First-principles data

With r²SCAN, we obtain for RbBaP (space group F-43m) a volume of the conventional unit cell of 471.9 Å³ and a number of formula units Z of 4.
Calculations on intermetallic Pt₃CuAl₄ (space group R3) with GGA-PBE yield a volume of the conventional unit cell (hexagonal axes, Z = 3) of 351.9 Å³.
With HISS, we obtain for yttrium gallium oxide (Y₃GaO) (space group Pm-3m) a volume of the conventional unit cell of 102.6 Å³, a number of formula units Z of 1 and a volume per atom of 20.53 Å³.
Calculations on cobalt platinum oxide (CoPtO₃) (space group Cmmm) with r²SCAN+U yield a volume of the conventional unit cell of 220.2 Å³ and a number of atoms in the cell of 20.
Calculations on ZrBrCl₂ (space group Cmcm) with r²SCAN+D4 yield a volume of the conventional unit cell of 461.9 Å³ and a number of formula units Z of 4.
With MACE-MPA-0 (machine-learned potential), we obtain for ordered Al₀.₅Ga₀.₅N (space group P3m1) a volume of the conventional unit cell (4 atoms) of 44.81 Å³.
Calculations on copper lead telluride (Cu₂PbTe₃) (space group Imm2) with PET-OMat-S (machine-learned potential) yield a volume of the conventional unit cell of 364.2 Å³, a number of atoms in the cell of 12 and a volume per atom of 30.35 Å³.
Calculations on strontium iron hafnium oxide (SrFe₂HfO₆) (space group P4/mmm) with MACE-MPA-0 (machine-learned potential) yield a volume of the conventional unit cell of 115.4 Å³, a number of atoms in the cell of 10 and a volume per atom of 11.54 Å³.